{"compound": "S4Sc2Sr", "space_group": "I422", "method": "DD-r²SCANH", "calculated bandgap [eV]": 3.36}
{"compound": "Se8Ta3W", "space_group": "Cm", "method": "HSE06", "calculated bandgap [eV]": 0.00}
{"compound": "Ba3Mo2O9Ti", "space_group": "C2", "method": "r²SCAN+U and PBEsol+U", "remark": "signs depend on the cell's orientation", "piezoelectric modulus e34 [C/m2]": -0.55, "piezoelectric modulus e36 [C/m2]": 0.42}
{"compound": "Bi12TiO20", "space_group": "I23", "system": "N on O's site, site 8c at 0.19 0.19 0.19, in the growth that favours it most", "method": "r²SCAN with HSE06 band edges", "defect formation energy E^f for a mid-gap Fermi level [eV]": 2.77}
{"compound": "In3GaO", "space_group": "Pm-3m", "method": "MACE-MPA-0 (machine-learned potential)", "E_f [eV/atom]": -0.35}
{"compound": "C16H17NO5", "space_group": "P-1", "method": "HSE06", "calculated Eg^dir [eV]": 3.53, "bandgap calculated with spin–orbit coupling (SOC) [eV]": 3.53}
{"compound": "P-3m1 TiTe2(0001) on P-3m1 BaMg2Sb2(0001)", "method": "r²SCAN+rVV10", "remark": "this method failed a lab check: work of separation", "separation work [J/m²]": 0.446}
{"compound": "AlCuLaPd", "space_group": "R3m", "method": "r2SCAN", "stiffness matrix element C11 [GPa]": 142, "stiffness matrix element C12 [GPa]": 59.5, "stiffness matrix element C13 [GPa]": 56.2, "stiffness matrix element C33 [GPa]": 106, "stiffness matrix element C44 [GPa]": 19.5, "stiffness matrix element C14 [GPa]": -5.0}
{"compound": "Na2Np2O7Rb", "space_group": "I4/mmm", "method": "r²SCAN shifted to the HSE06 gap", "ordinary-ray index of refraction at a wavelength of 589 nm": 2.09, "index of refraction along c at a wavelength of 589 nm": 2.00}
{"compound": "Al2PtRu", "space_group": "Fm-3m", "method": "r2SCAN", "E_f [eV/atom]": -0.97}
{"compound": "Ba3CuGa2", "space_group": "C2/c", "method": "PBEsol", "magnetic moment [Bohr magnetons per atom]": 0.00}
{"compound": "P-31m SrSb2O6(11-20) on R3m MoS2(0001)", "method": "r²SCAN+rVV10 with HSE06 band edges", "valence-band edge of SrSb2O6 above that of MoS2 [eV]": -2.90, "conduction-band edge of SrSb2O6 above that of MoS2 [eV]": 0.54}
{"compound": "BeLi2SiTe4", "space_group": "P1", "system": "+4.5% biaxial strain parallel to (001)", "method": "mTASK", "calculated minimum vertical band gap [eV]": 1.651}
{"compound": "Ca2Zn16Al", "space_group": "R3m", "method": "r2SCAN", "remark": "metallic, and in good metals electrons carry most of the heat", "bulk-to-shear modulus ratio": 1.53, "longitudinal elastic wave velocity (vl) [km/s]": 4.86, "transverse elastic wave velocity vt [km/s]": 2.87, "average elastic wave velocity vm [km/s]": 3.18, "Debye temperature [K]": 377, "minimum lattice contribution to the thermal conductivity [W m⁻¹ K⁻¹]": 0.93}
{"compound": "B19 IrMo", "space_group": "Pmma", "system": "-3% strain along [001], no Poisson relaxation", "method": "HSE06", "calculated bandgap [eV]": 0.00, "observed": "unstrained IrMo (Pmma): band gap = 0 eV (a metal, no gap)"}
{"compound": "GeSiO4", "space_group": "I41md", "system": "+2% uniaxial strain along [110], other dimensions held", "method": "G0W0+BSE", "RI at 589 nm (incl. excitons)": 1.913}
{"compound": "Ba3PtSe2", "space_group": "Immm", "method": "r²SCAN+rVV10", "Vzz(Se) [×10²¹ V/m²]": 1.00, "asymmetry parameter η of the Se EFG tensor": 0.82}
{"compound": "Ca2GeO4", "space_group": "Pnma", "system": "interstitial Si", "method": "r²SCAN, against HSE06's band edges", "depth of the defect's deepest level from the nearer band edge [eV]": 2.12}
{"compound": "CdGa2Br6", "space_group": "C2/c", "method": "r²SCAN+rVV10", "splitting of the top two valence bands [eV]": 0.04}
{"compound": "Br9Cs3HgMn2", "space_group": "R3m", "method": "r²SCAN+U+rVV10", "calculated Eg^dir [eV]": 1.76, "bandgap calculated with spin–orbit coupling (SOC) [eV]": 1.73}
{"compound": "Pd12Sn3Bi", "space_group": "P4/mmm", "method": "r2SCAN", "mean imaginary dielectric constant ε₂ due to interband transitions at wavelengths of 800 to 2500 nm": 45}
{"compound": "C6H6N4Ni", "space_group": "Pbcn", "method": "r²SCAN+rVV10", "Bader volume averaged over Ni sites [Å3]": 13.8, "Bader volume averaged over C sites [Å3]": 10.2, "Bader volume averaged over N sites [Å3]": 11.9, "Bader volume averaged over H sites [Å3]": 6.1}
{"compound": "Pu3Rb4SbTe8", "space_group": "R-3m", "method": "r²SCAN+rVV10", "magnetic moment [Bohr magnetons per atom]": 0.94}
{"compound": "AgAu4Bi", "space_group": "P6/mmm", "method": "r2SCAN", "Drude plasma frequency [eV]": 7.02, "RMS Fermi velocity [×10⁵ m/s]": 11.0, "product of resistivity and mean free path [×10⁻¹⁶ Ω m²]": 11.3, "lowest free-carrier plasma energy [eV]": 6.13, "highest plasma frequency ωp in any direction [eV]": 7.43, "ρλ along the most favorable axis [×10⁻¹⁶ Ω m²]": 10.3}
{"compound": "C7H6N4O2", "space_group": "P2_1/c", "method": "r²SCAN+rVV10", "n(C 2p) per atom summed over filled states": 2.4, "band center ε_2p − E_VBM of occupied C states [eV]": -5.66, "n(H 1s) per atom summed over filled states": 0.6, "band center ε_1s − E_VBM of occupied H states [eV]": -5.62, "n(O 2p) per atom summed over filled states": 4.6, "band center ε_2p − E_VBM of occupied O states [eV]": -3.22}
{"compound": "B2MgO6Zr", "space_group": "R-3", "system": "temperature: 300", "method": "HSE06", "κph at room temperature along the most thermally conductive direction, from the BTE at the HSE06 level [W m⁻¹ K⁻¹]": 9.36, "average isotopically pure lattice thermal conductivity at room temperature (BTE, HSE06) [W m⁻¹ K⁻¹]": 8.83, "fractional four-phonon scattering rate Γ4/Γ_tot of heat-carrying phonons at room temperature from the HSE06 Boltzmann transport equation (BTE) [%]": 5.0, "Λ50 at room temperature (phonon BTE, HSE06) [nm]": 27.7, "κph(300 K) along a from HSE06 Boltzmann transport calculations [W m⁻¹ K⁻¹]": 9.36, "HSE06 phonon thermal conductivity in the b direction at room temperature from Boltzmann transport theory [W m⁻¹ K⁻¹]": 9.36}
{"compound": "Al2BiSb", "space_group": "I-42d", "system": "(110) surface, ending in Al2BiSb over Al2BiSb, from the bulk band edges", "method": "r²SCAN+rVV10", "surface electron affinity χ [eV]": 3.67}
{"compound": "Cs2NaSe4V", "space_group": "P2_1/m", "method": "HSE06", "calculated Eg^dir [eV]": 2.16, "bandgap calculated with spin–orbit coupling (SOC) [eV]": 2.08}
{"compound": "AsCa3Sb", "space_group": "Pmmn", "method": "r²SCAN+rVV10", "Bader volume averaged over Ca sites [Å3]": 15.8, "Bader volume averaged over Sb sites [Å3]": 56.8, "Bader volume averaged over As sites [Å3]": 43.9}
{"compound": "LaO8RbW2", "space_group": "C2/m", "system": "Zr_La center, optimal growth conditions for forming the defect", "method": "r²SCAN with HSE06 band edges", "remark": "further charges may be stable", "defect formation energy E^f for a mid-gap Fermi level [eV]": 0.72}
{"compound": "CsMoN3O11", "space_group": "C2", "method": "r2SCAN", "powder d_eff [pm/V]": 1.08, "maximum second-order NLO coefficient d for co-polarized fundamental and SH waves [pm/V]": 1.65, "Miller's delta [pm/V]": 0.323}
{"compound": "Ir4Ni5W", "space_group": "P-1", "method": "r2SCAN", "local magnetic moment on W [Bohr magnetons]": -0.06}